1. BiCrCl6 (bismuth chromium chloride) [C2]: rVV10 (remark: doubtful) harmonic average of the effective mass of holes over crystal directions 3.403 m₀
2. La2SiO4(CO3) [P-1]: HSE06 theoretical electronic band gap 6.31 eV
3. Ba4TiN4 (barium titanium nitride) [P-1], substitutional Fe impurity at the Ti site (Fe_Ti): HSE06 (remark: further charges may be stable) (+2/+1) level relative to the valence band maximum 0.53 eV, (+2/+1) level's depth below the conduction band minimum 1.14 eV, (+1/−1) level relative to the valence band maximum 0.68 eV, (+1/−1) level's depth below the conduction band minimum 0.99 eV
4. CsCu2IBrCl [P21/m]: r2SCAN+rVV10 distance to the convex hull 4 meV/atom, cohesive energy of the solid 3.19 eV/atom, crystal density 4.84 g/cm3, formation energy with SOC -0.970 eV/atom
5. Ta5RhIr4 intermetallic [P4/mmm]: r²SCAN optical dielectric constant (real part, 633 nm) 12, dielectric loss factor ε″ at 633 nm wavelength 15
6. Cd14SnTe16 (cadmium tin telluride) [Cm], (001)-oriented surface: r2SCAN+rVV10 (remark: may be polar) surface energy σ 0.44 J/m^2
7. Sr4Au9In13 intermetallic [P-6m2]: r²SCAN modulus of elasticity in shear 20.7 GPa, E 56.2 GPa, negative ratio of transverse to axial strain 0.36, crystal density 9.54 g/cm3, incompressibility K 67.3 GPa, elastic anisotropy (universal index) 0.13
8. FeHC5O4 [C2/m]: r²SCAN optical reflectivity R at 450 nm 13 %, optical reflectivity R at 550 nm 13 %, optical reflectivity R at 633 nm 11 %, optical reflectivity R at 650 nm 11 %